DFT (r2SCAN) gives NbZrO4 (space group C2/m) a volume of the conventional unit cell of 336.2 Å³ and a number of atoms in the cell of 24.

CHGNet 0.3.0 (machine-learned potential) gives cobalt (Co) (space group Fmmm) (remark: not the ground state) a volume of the conventional unit cell (4 atoms) of 43.94 Å³.

DFT (r2SCAN) gives Au2AgLi3At6 (space group P31m) a volume of the conventional unit cell of 443.7 Å³ and a number of formula units Z of 1.

PET-OMat-S (machine-learned potential) predicts that NbTa2N3 (space group P-6) has a volume of the conventional unit cell (6 atoms) of 69.87 Å³ and a volume per atom of 11.65 Å³.

DFT (r2SCAN) predicts that CoBa4O4S (space group P3m1) has a volume of the conventional unit cell of 212.1 Å³ and a number of atoms in the cell of 10.

rev-vdW-DF2 gives D03 GaFe3 a volume of the conventional unit cell of 186.4 Å³, a number of atoms in the cell of 16 and a volume per atom of 11.65 Å³.

DFT (r2SCAN) gives Ho2S (space group Pnma) a volume of the conventional unit cell of 303.7 Å³, a number of atoms in the cell of 12 and a volume per atom of 25.31 Å³.

r²SCAN+rVV10 gives NbRbSe2 (space group P63/mmc) a volume of the conventional unit cell (Z = 2) of 189.7 Å³.

r²SCAN+U gives VMnKO4 (space group P-3) a volume of the conventional unit cell (Z = 2) of 227.1 Å³.

r²SCAN+rVV10 predicts that C15H15FN4O4 (space group P-1) has a volume of the conventional unit cell of 710.6 Å³ and a number of formula units Z of 2.

DFT (r2SCAN) predicts that Mo2VP3 (space group P-62m) has a volume of the conventional unit cell (Z = 1) of 84.12 Å³.

DFT (PBE) predicts that gallium(III) nitride (GaN) (space group P-6m2) has a volume of the conventional unit cell (2 atoms) of 20.64 Å³.

r²SCAN+rVV10+SOC predicts that Zn2AuZr (space group F-43m) has a volume of the conventional unit cell (Z = 4) of 266.6 Å³.

r²SCAN+rVV10+SOC gives PbSnSSe (space group Cm) a volume of the conventional unit cell of 427.0 Å³ and a number of formula units Z of 4.

r²SCAN+U predicts that V4Ta2O9 (space group P-1) has a volume of the conventional unit cell (Z = 1) of 172.2 Å³.

r²SCANh predicts that ScYSe3 (space group Cmcm) has a volume of the conventional unit cell (20 atoms) of 472.4 Å³.

DFT (r2SCAN) predicts that Pd2Tl (space group Pnma) has a volume of the conventional unit cell of 208.3 Å³, a number of formula units Z of 4 and a volume per atom of 17.36 Å³.

DFT (r2SCAN) gives Co3H (space group P63/mmc) a volume of the conventional unit cell (8 atoms) of 67.68 Å³ and a volume per atom of 8.460 Å³.

DFT-LDA predicts that chalcopyrite-type CuPN2 has a volume of the conventional unit cell (16 atoms) of 148.0 Å³.

DFT (r2SCAN) gives Gd4NH4 (space group P-3m1) a volume of the conventional unit cell (9 atoms) of 140.1 Å³ and a volume per atom of 15.57 Å³.

DFT (PBE) gives AlNb (space group P4/mmm) a volume of the conventional unit cell (Z = 1) of 33.61 Å³ and a volume per atom of 16.81 Å³.

MACE-MPA-0 (machine-learned potential) gives AlGa3As4 (space group Cm) a volume of the conventional unit cell of 377.2 Å³ and a number of atoms in the cell of 16.

DFT (PBE) gives Zr2AlC MAX phase (space group P63/mmc) a volume of the conventional unit cell (Z = 2) of 139.5 Å³.

DFT (r2SCAN) predicts that Ir2Ca3O6 (space group R-3c) has a volume of the conventional unit cell (hexagonal axes, Z = 6) of 816.1 Å³.

DFT (r2SCAN) gives SnZrO4 (space group P2/c) a volume of the conventional unit cell of 438.1 Å³ and a number of atoms in the cell of 36.

vdW-DF-cx gives AgSbCl4 (space group C2/m) a volume of the conventional unit cell of 323.6 Å³, a number of formula units Z of 2 and a volume per atom of 26.96 Å³.

DFT (r2SCAN) predicts that paraelectric LN (space group R-3c) has a volume of the conventional unit cell (hexagonal axes) of 318.6 Å³ and a number of formula units Z of 6.

DFT (r2SCAN) gives PdNaCs7P (space group Cmcm) a volume of the conventional unit cell (40 atoms) of 3454 Å³.

WC predicts that PtRb2S2 (space group Immm) has a volume of the conventional unit cell (10 atoms) of 257.9 Å³ and a volume per atom of 25.79 Å³.

DFT (r2SCAN) predicts that potassium chromate(VI) (K2CrO4) (space group Pnma) has a volume of the conventional unit cell of 462.8 Å³, a number of atoms in the cell of 28 and a volume per atom of 16.53 Å³.

PET-OMat-S (machine-learned potential) predicts that RuH3 (space group R-3c) has a volume of the conventional unit cell (hexagonal axes, Z = 6) of 153.0 Å³.

DFT (r2SCAN) predicts that ZnCo4MgB4 (space group P2/c) has a volume of the conventional unit cell of 191.2 Å³ and a number of atoms in the cell of 20.